At the r2SCAN level, TlSe-type KInS2 (temperature: 300 K) shows a median speed (heat carriers along the worst direction) of 1.4 km/s and a median lifetime (heat carriers along the worst direction) of 8.0 ps.
According to LDA, RbNaZrF6 in P312 has a lowest optical phonon at the zone centre (negative if imaginary) of 40.13 cm⁻¹.